Calculations on Hf4NS5 in C2/m with r2SCAN yield a mean Hf Bader volume of 12.3 Å³, a mean N Bader volume of 13.6 Å³ and a mean S Bader volume of 24.4 Å³.
Calculations on Rb3Li2ZnF9 in P-3m1 with r2SCAN yield a mean Rb Bader volume of 22.3 Å³, a mean Li Bader volume of 3.3 Å³, a mean Zn Bader volume of 6.9 Å³ and a mean F Bader volume of 14.6 Å³.
Calculations on Zr₄CoAl in P4/mcc, no. 124 with r2SCAN yield a mean Zr Bader volume of 19.1 Å³, a mean Co Bader volume of 19.6 Å³ and a mean Al Bader volume of 22.7 Å³.
With r2SCAN+rVV10, we obtain for CuTe₂Cl in P2₁/c, no. 14 a mean Cu Bader volume of 15.1 Å³, a mean Te Bader volume of 33.4 Å³ and a mean Cl Bader volume of 27.1 Å³.
Calculations on Cs2TeSe8 in P-1 with r2SCAN+rVV10 yield a mean Cs Bader volume of 37.7 Å³, a mean Te Bader volume of 34.1 Å³ and a mean Se Bader volume of 32.9 Å³.
Calculations on MoPd3 in I4/mmm with r2SCAN yield a mean Mo Bader volume of 13.6 Å³ and a mean Pd Bader volume of 15.2 Å³.
Calculations on MgVRhIr in P4mm, no. 99 with r2SCAN yield a mean Mg Bader volume of 5.1 Å³, a mean V Bader volume of 8.9 Å³, a mean Rh Bader volume of 20.9 Å³ and a mean Ir Bader volume of 22.3 Å³.
Calculations on LiSrAmTeO₆ in Pc, no. 7 with r2SCAN yield a mean Li Bader volume of 3.1 Å³, a mean Sr Bader volume of 15.6 Å³, a mean Am Bader volume of 17.6 Å³, a mean Te Bader volume of 8.2 Å³ and a mean O Bader volume of 13.3 Å³.
With r2SCAN, we obtain for Ti5In6 in Immm a mean Ti Bader volume of 14.0 Å³ and a mean In Bader volume of 25.2 Å³.
Calculations on IrZn₁₃ in C2/m, no. 12 with r2SCAN yield a mean Ir Bader volume of 19.6 Å³ and a mean Zn Bader volume of 13.9 Å³.
Calculations on Cs₄HgCl₆ in P4/mnc, no. 128 with r2SCAN+rVV10 yield a mean Cs Bader volume of 36.4 Å³, a mean Hg Bader volume of 21.8 Å³ and a mean Cl Bader volume of 34.4 Å³.
With r2SCAN, we obtain for La2Pd4CuGe3 in P-4m2 a mean La Bader volume of 21.6 Å³, a mean Pd Bader volume of 20.2 Å³, a mean Cu Bader volume of 14.3 Å³ and a mean Ge Bader volume of 17.8 Å³.
With r2SCAN+rVV10, we obtain for USe₂Cl₂ in C2/m, no. 12 a mean U Bader volume of 19.0 Å³, a mean Se Bader volume of 30.9 Å³ and a mean Cl Bader volume of 29.1 Å³.
Calculations on K₂TeI₂Cl₄ in I4/m, no. 87 with r2SCAN+rVV10 yield a mean K Bader volume of 22.9 Å³, a mean Te Bader volume of 18.8 Å³, a mean I Bader volume of 49.5 Å³ and a mean Cl Bader volume of 33.2 Å³.
With r2SCAN, we obtain for Rh₄GaSb in Cmcm, no. 63 a mean Rh Bader volume of 15.5 Å³, a mean Ga Bader volume of 11.2 Å³ and a mean Sb Bader volume of 15.8 Å³.
With r2SCAN, we obtain for Fe₂TaSi in Cmcm, no. 63 a mean Fe Bader volume of 12.4 Å³, a mean Ta Bader volume of 14.2 Å³ and a mean Si Bader volume of 13.2 Å³.
Calculations on C13H22N2O in P-1 with r2SCAN+rVV10 yield a mean C Bader volume of 7.5 Å³, a mean H Bader volume of 6.4 Å³, a mean O Bader volume of 17.6 Å³ and a mean N Bader volume of 13.4 Å³.
Calculations on Yb₂W₂C₃ in C2/m, no. 12 with r2SCAN yield a mean Yb Bader volume of 14.7 Å³, a mean W Bader volume of 16.5 Å³ and a mean C Bader volume of 13.4 Å³.
Calculations on C₉H₈N₂O in P1̄, no. 2 with r2SCAN+rVV10 yield a mean C Bader volume of 9.5 Å³, a mean H Bader volume of 5.8 Å³, a mean O Bader volume of 18.3 Å³ and a mean N Bader volume of 14.6 Å³.
With r2SCAN, we obtain for Mg2Pd5Au in Pbam a mean Mg Bader volume of 5.4 Å³, a mean Pd Bader volume of 18.5 Å³ and a mean Au Bader volume of 20.7 Å³.
Calculations on La₂Rh₃Au₄ in Fmmm, no. 69 with r2SCAN yield a mean La Bader volume of 19.5 Å³, a mean Rh Bader volume of 17.1 Å³ and a mean Au Bader volume of 21.5 Å³.
Calculations on Cu2ZnSnTe2Se2 in C2 with r2SCAN+rVV10 yield a mean Cu Bader volume of 16.0 Å³, a mean Zn Bader volume of 15.9 Å³, a mean Sn Bader volume of 23.9 Å³, a mean Te Bader volume of 36.1 Å³ and a mean Se Bader volume of 29.5 Å³.
With r2SCAN, we obtain for Ti₃Pd₂Sn₃ in P6̄2m, no. 189 a mean Ti Bader volume of 11.4 Å³, a mean Pd Bader volume of 20.5 Å³ and a mean Sn Bader volume of 23.8 Å³.
Calculations on Na2NpPuCl8 in P2/m with r2SCAN+U yield a mean Na Bader volume of 9.6 Å³, a mean Np Bader volume of 21.4 Å³, a mean Pu Bader volume of 20.8 Å³ and a mean Cl Bader volume of 35.8 Å³.
Calculations on AgSn₂SbSe₄ in P2/m, no. 10 with r2SCAN+rVV10 yield a mean Ag Bader volume of 19.7 Å³, a mean Sn Bader volume of 22.7 Å³, a mean Sb Bader volume of 23.1 Å³ and a mean Se Bader volume of 27.7 Å³.
Calculations on SrPt₅Ge₂ in Immm, no. 71 with r2SCAN yield a mean Sr Bader volume of 17.1 Å³, a mean Pt Bader volume of 19.8 Å³ and a mean Ge Bader volume of 12.9 Å³.
Calculations on MnPd3Pt12 in P4/mmm with r2SCAN yield a mean Mn Bader volume of 9.4 Å³, a mean Pd Bader volume of 13.5 Å³ and a mean Pt Bader volume of 16.0 Å³.
With r2SCAN+U, we obtain for Cs₂Cu₃SnF₁₂ in P2₁/c, no. 14 a mean Cs Bader volume of 37.5 Å³, a mean Cu Bader volume of 9.2 Å³, a mean Sn Bader volume of 9.3 Å³ and a mean F Bader volume of 15.0 Å³.
Calculations on CaLa₄Se₅ in I4/m, no. 87 with r2SCAN+rVV10 yield a mean Ca Bader volume of 14.0 Å³, a mean La Bader volume of 23.5 Å³ and a mean Se Bader volume of 33.7 Å³.
With r2SCAN, we obtain for Zr₂O in P3̄1m, no. 162 a mean Zr Bader volume of 18.6 Å³ and a mean O Bader volume of 10.5 Å³.
Calculations on RbTl₂I₃ in I4/mmm, no. 139 with r2SCAN+rVV10 yield a mean Rb Bader volume of 29.1 Å³, a mean Tl Bader volume of 34.9 Å³ and a mean I Bader volume of 55.0 Å³.
With r2SCAN+rVV10, we obtain for LaIn₃Cl₆ in P2₁/c, no. 14 a mean La Bader volume of 20.7 Å³, a mean In Bader volume of 30.5 Å³ and a mean Cl Bader volume of 33.5 Å³.